First-principles data

## calcium zinc oxide CaZn2O3 in I-4m2, tetragonal
MACE-MPA-0 (machine-learned potential) results
Voigt–Reuss–Hill shear modulus: 25.84 GPa
Hill Young's modulus EH: 71.15 GPa
elastic tensor component C11: 164.9 GPa
elastic tensor component C12: 66.02 GPa
elastic tensor component C13: 86.74 GPa
elastic tensor component C33: 93.15 GPa

## Pd2Pt2CoNi intermetallic in P2_1/m, monoclinic, 2/2 SL
PET-OMat-S (machine-learned potential) results
Voigt–Reuss–Hill shear modulus: 73.19 GPa
Hill Young's modulus EH: 193.5 GPa
polycrystalline Poisson's ratio ν (Hill average): 0.322
longitudinal sound speed in the polycrystalline material: 4.429 km/s
shear sound speed (polycrystalline): 2.270 km/s
θD^el: 313.8 K

## In2Ga2Sb3As in P3m1
PET-MAD-S 1.6 (machine-learned potential) results
Voigt–Reuss–Hill shear modulus: 24.37 GPa
Hill Young's modulus EH: 62.33 GPa
elastic tensor component C11: 78.55 GPa
elastic tensor component C12: 31.39 GPa
elastic tensor component C13: 25.84 GPa
elastic tensor component C33: 101.4 GPa

## CoTeBr in P2_1/m, monoclinic, fixed CoTeI cell
r2SCAN+rVV10 results
Voigt–Reuss–Hill shear modulus: 12.80 GPa
Hill Young's modulus EH: 29.47 GPa
polycrystalline Poisson's ratio ν (Hill average): 0.151

## Ti4CoNi3 intermetallic in P-1, triclinic, P-1-ordered, unlike-pair fraction 50%
PET-OMat-S (machine-learned potential) results
Voigt–Reuss–Hill shear modulus: 37.27 GPa
Hill Young's modulus EH: 103.2 GPa
maximum zone-centre vibrational frequency of the computational cell: 302.8 1/cm
energy relative to the Cm ordering with 50% unlike pairs: -3.026 meV per atom
polycrystalline Poisson's ratio ν (Hill average): 0.385
longitudinal sound speed in the polycrystalline material: 5.543 km/s

## strontium ruthenium oxide SrRu2O6 in P6_3/mcm, hexagonal
DFT (PBEsol) results
Voigt–Reuss–Hill shear modulus: 35.00 GPa
Hill Young's modulus EH: 94.20 GPa
elastic tensor component C11: 206.1 GPa
elastic tensor component C12: 135.3 GPa
elastic tensor component C13: 59.98 GPa
elastic tensor component C33: 101.0 GPa

## ScIn2Ga2N5 in Cm
HSE06 hybrid DFT results
Voigt–Reuss–Hill shear modulus: 68.67 GPa
Hill Young's modulus EH: 180.6 GPa
polycrystalline Poisson's ratio ν (Hill average): 0.315
longitudinal sound speed in the polycrystalline material: 6.532 km/s
shear sound speed (polycrystalline): 3.396 km/s
θD^el: 475.2 K

## LaCu2Al3 intermetallic in P6/mmm, hexagonal
PET-OMat-S (machine-learned potential) results
Voigt–Reuss–Hill shear modulus: 57.10 GPa
Hill Young's modulus EH: 140.8 GPa
elastic tensor component C11: 147.8 GPa
elastic tensor component C12: 48.07 GPa
elastic tensor component C13: 59.30 GPa
elastic tensor component C33: 164.3 GPa

## Mg4Zr4Cu3AgIn4 in P-43m, cubic
PET-OMAD-S (machine-learned potential) results
Voigt–Reuss–Hill shear modulus: 27.34 GPa
Hill Young's modulus EH: 74.20 GPa
elastic tensor component C11: 102.4 GPa
elastic tensor component C12: 78.49 GPa
elastic tensor component C44: 47.08 GPa
maximum zone-centre vibrational frequency of the computational cell: 256.7 1/cm

## BaFe2Sb4O14 in C2/c
MACE-MPA-0 (machine-learned potential) results
Voigt–Reuss–Hill shear modulus: 21.53 GPa
Hill Young's modulus EH: 56.51 GPa
polycrystalline Poisson's ratio ν (Hill average): 0.312
longitudinal sound speed in the polycrystalline material: 3.994 km/s
shear sound speed (polycrystalline): 2.086 km/s
θD^el: 279.6 K